r²SCAN+U gives CsTi3F9 (No. 12) an average Bader charge of Cs of 0.94 e, an average Bader charge of Ti of 2.07 e and an average Bader charge of F of -0.79 e.
r²SCAN+rVV10 gives RbDy2Cl7 (Pnma) an average Bader charge of Rb of 0.89 e, an average Bader charge of Dy of 2.13 e and an average Bader charge of Cl of -0.73 e.
DFT (r2SCAN) predicts that AcBeZrN3 (No. 11) has an average Bader charge of Be of 1.70 e, an average Bader charge of Ac of 2.03 e, an average Bader charge of Zr of 2.34 e and an average Bader charge of N of -2.03 e.
DFT (r2SCAN) predicts that HfP2 (No. 129) has an average Bader charge of Hf of 1.85 e and an average Bader charge of P of -0.93 e.
r²SCAN+U+rVV10 predicts that Fr2MnBr4 (No. 11) has an average Bader charge of Fr of 0.86 e, an average Bader charge of Mn of 1.27 e and an average Bader charge of Br of -0.75 e.
DFT (r2SCAN) predicts that BaAu4Ga (No. 12) has an average Bader charge of Ba of 1.39 e, an average Bader charge of Au of -0.49 e and an average Bader charge of Ga of 0.56 e.
DFT (r2SCAN) predicts that KGaGeO4 (No. 159) has an average Bader charge of K of 0.88 e, an average Bader charge of Ga of 1.98 e, an average Bader charge of Ge of 2.50 e and an average Bader charge of O of -1.34 e.
DFT (r2SCAN) predicts that Ti2Pd2Sn (No. 63) has an average Bader charge of Ti of 1.20 e, an average Bader charge of Pd of -1.06 e and an average Bader charge of Sn of -0.27 e.